Computed values

r2SCAN meta-GGA gives HfZr2Ni4Bi2Sb2 [I-42m, tetragonal] (remark: without LO-TO splitting) a highest phonon wavenumber at q = 0 (without LO–TO splitting) of 231 1/cm.